Computed values

## Sc6BBi2 [Fm-3m]
DFT-r2SCAN results
volume of the unit cell: 794.5 Å³
number of atoms in the cell: 36
volume per atom: 22.07 Å³

## SrCdBiH [P4/nmm]
PBEsol+D3(BJ) results
volume of the unit cell (Z = 2): 172.4 Å³
volume per atom: 21.55 Å³

## KNa2H3 [Immm]
DFT-PBEsol results
volume of the unit cell (Z = 2): 203.6 Å³

## ZrTi2N2O [I4mm]
DFT-r2SCAN results
volume of the unit cell: 126.8 Å³
number of formula units Z: 2

## Co3Sn2Te2 [R-3m]
SevenNet-0 (machine-learned potential) results
volume of the unit cell (hexagonal axes, 21 atoms): 393.4 Å³

## BaSrIr2N2 [P-4m2]
DFT-r2SCAN results
volume of the unit cell: 117.7 Å³
number of atoms in the cell: 6

## periclase (MgO)
DFT-PBEsol results
volume of the unit cell: 76.87 Å³
number of formula units Z: 4

## CaMgPd2Zn [I-4m2]
r2SCAN+SOC results
volume of the unit cell (10 atoms): 194.8 Å³